Computed values

formula  space group  theory  imaginary part of the dielectric constant due to interband transitions at 3 eV  imaginary part of the dielectric constant due to interband transitions at 5 eV
ordered LaIr2Ga1.5Al0.5  P-4m2  r2SCAN  15  6.9